First-principles data

Calculations on orthorhombic ordered Cd0.5Zn0.5Sb2 (F222) with r2SCAN+rVV10 yield a volume of 29.2 Å³ per atom.

Calculations on Ga2SbP (P-4m2) with PBEsol yield a bulk modulus of 65 GPa.